At the r²SCAN+DMFT at 600 K with a fixed double counting, paramagnetic, with an assumed rate for phonons level, FePd4 [I4/m] shows a ρ(T = 600 K) calculated within DMFT of 79 micro-ohm cm.